DFT-PBEsol run on Co2PtPd in Pmmm finished: cell length a = 2.643 Å, unit-cell parameter b = 3.667 Å, lattice constant c = 5.282 Å, ρ_calc = 13.60 g/cm3, average nearest-neighbor distance = 2.614 Å
DFT (r2SCAN) run on MgZn2Hg2Te5 in Cm finished: ρ_calc = 6.159 g/cm3, average nearest-neighbor distance = 2.701 Å, cell length a = 14.91 Å, unit-cell parameter b = 4.494 Å, lattice constant c = 11.03 Å, interaxial angle β in the conventional cell = 119.4 °
r2SCAN+U shifted to the HSE06 gap run on Ca2UMoO6 in R3 finished: n⊥c (λ = 589 nm) = 2.33, refractive index along the c axis at 589 nm = 2.32
HSE06 with spin–orbit coupling run on niobium trisulphide-I in P-1, p-type carriers finished: 900 K Seebeck coefficient when doped to 1e+18 carriers per cubic centimeter = 115 uV/K, 900 K Seebeck coefficient when doped to 1e+19 carriers per cubic centimeter = 560 uV/K, 900 K Seebeck coefficient when doped to 1e+20 carriers per cubic centimeter = 377 uV/K, 900 K Seebeck coefficient when doped to 1e+21 carriers per cubic centimeter = 178 uV/K
DFT (r2SCAN) run on Cs3(HSeO4)(SeO4) in P21/m, (001)-oriented surface, O-terminated, with Cs beneath, from the bulk band edges finished: surface ionisation energy = 6.2 eV
DD-r2SCANH with spin-orbit coupling run on Sb3AsS6 in Pmc21 finished: theoretical band gap = 1.4 eV
DFT (r2SCAN) run on magnesium tetrahydroborate in P42nm (remark: has imaginary modes; without LO-TO splitting) finished: highest-frequency Γ mode without LO–TO splitting = 2552 cm⁻¹
r2SCAN+rVV10 run on La5AgTe8 in I-4 finished: ΔE_hull = 35 meV atom⁻¹, atomization energy per atom = 4.83 eV atom⁻¹, ρ_calc = 6.78 g/cm3, formation energy per atom including spin-orbit coupling = -1.657 eV atom⁻¹
DFT (r2SCAN) run on IrPdSi2 in Pmc21 finished: reflectance at 450 nm = 47 %, reflectance at 550 nm = 41 %, reflectance at 633 nm = 45 %, reflectance at 650 nm = 46 %
MS-PBEl run on NaO2Br in P21/c, (010) surface, 17.0 Å film (remark: doubtful: it includes the strain energy of another functional's geometry) finished: γ_surf = 0.1 J/m^2
CAM-B3LYP run on Hg2SSe in P-4m2 finished: theoretical minimum vertical band gap = 2.374 eV
r2SCAN+U run on Bi2NiInO6 in Pc finished: 6s-projected electron count per Bi site in the occupied bands = 1.7, band center ε_6s − E_VBM of occupied Bi states = -8.54 eV, 6p-projected electron count per Bi site in the occupied bands = 1.3, band center ε_6p − E_VBM of occupied Bi states = -4.08 eV, 3d-projected electron count per Ni site in the occupied bands = 8.2, band center ε_3d − E_VBM of occupied Ni states = -3.06 eV
hybrid DFT (HSE06) run on ThTeO5 in C2/c finished: theoretical band gap = 3.9 eV
DFT (r2SCAN) run on Cu2CdGeTe2S2 in C2, for T = 300 K finished: phononic part of the thermal conductivity = 3.7 W/m-K, lattice contribution to thermal conductivity in the isotopically pure limit = 3.7 W/m-K, lattice thermal conductivity at a grain size of 100 nm = 1.8 W/m-K, lattice thermal diffusivity = 2.3 mm²/s, volumetric heat capacity at constant volume = 1.63 MJ/(m³ K), heat-capacity-weighted anharmonic phonon linewidth as a percentage of frequency = 2.4
DFT (r2SCAN) run on EuNpO4 in C2/c, 151Eu Mössbauer spectroscopy finished: δIS (Eu, rel. to EuF3) = 0.3 mm/s
r2SCAN with spin–orbit coupling run on rocksalt cadmium(II) selenide, p-type carriers (remark: The undoped crystal's own electrons and holes change the coefficient by 10 μV/K or more up to 10²⁰ per cm³ at 300 K, up to 10²¹ at 600 K and up to 10²¹ at 900 K, and the second set's often at heavier doping and lower temperature too. Those values hang on the overlap, and on giving electrons and holes the same relaxation time. r2SCAN can close a real gap. HSE06 gives these bands a gap of 0.27 eV) finished: 300 K Seebeck coefficient when doped to 1e+18 carriers per cubic centimeter = 28 uV/K, 300 K Seebeck coefficient when doped to 1e+19 carriers per cubic centimeter = 53 uV/K, 300 K Seebeck coefficient when doped to 1e+20 carriers per cubic centimeter = 190 uV/K, 300 K Seebeck coefficient when doped to 1e+21 carriers per cubic centimeter = 132 uV/K
DFT (r2SCAN) run on YCu2O4 in I41/a finished: C16 = 26.7 GPa
DFT (r2SCAN) run on Zr2Ge in P-62m finished: per-axis rms displacement of Zr atoms from equilibrium at 0 K = 0.035 Å, per-axis rms displacement of Ge atoms from equilibrium at 0 K = 0.039 Å
hybrid DFT (HSE06) run on Ba3Lu4O9 in R3, Cl_O, crystallographic site 9b, atomic coordinates (0.11, 0.76, 0.47) (remark: further charges may be stable) finished: (+1/0) level relative to the valence band maximum = 4.34 eV, (+1/0) level's depth below the conduction band minimum = 0.75 eV
r2SCAN+rVV10 run on CaMgAsI in P-3m1 finished: ρ_calc = 3.79 g/cm3, energy above the convex hull of competing phases = 5 meV atom⁻¹, atomization energy per atom = 3.53 eV atom⁻¹
DFT (r2SCAN) run on zirconium monophosphide in Fm-3m finished: spectral position of the reflectivity minimum = 580 nm, reflectance at the dip minimum = 33 %
r2SCAN+rVV10 run on Ba8As5 in C2/m finished: ΔE_hull = 123 meV atom⁻¹, atomization energy per atom = 3.74 eV atom⁻¹, ρ_calc = 4.05 g/cm3
DFT (r2SCAN) run on MgRh2Al2 in P4/mbm finished: hyperbolic bandwidth = 0.00 eV, mean imaginary part of the interband dielectric function from 800 to 2500 nm = 22
r2SCAN+rVV10 run on W(110)/ML Bi2Se3 contact (remark: the sheet didn't stay whole) finished: rigid work of separation = 4.84 J/m^2, monolayer–substrate separation = 2.02 Å, work function Φ of the contact = 5.00 eV, vacuum level (VL) shift due to the added sheet = 0.107 eV